First-principles data

Compound  Theory  Energy from the start [eV]
Si: silicon with 1 B, 1 N and 2 H added, and 1 Si removed, structure b0ebb1  Ours   (PBEsol)  -0.48